First-principles data

When a (112)-oriented surface of TiCuSi2 in P4/nmm (Si-terminated, with Ti beneath) is calculated with r2SCAN meta-GGA, the outward relaxation of surface Si atoms relative to the slab center is 0.02 Å.
When V_Br in C8H12Br2O4 in P21/c (in equilibrium with the phases into which the crystal would decompose) is calculated with r²SCAN+rVV10 with HSE06 band edges, the defect formation energy ΔH_D,q (q = +1, E_F = E_V) is -0.70 eV, the defect formation energy ΔH_D,q (q = 0, E_F = E_V) is 1.11 eV and the defect formation energy ΔH_D,q (q = -1, E_F = E_V) is 5.50 eV.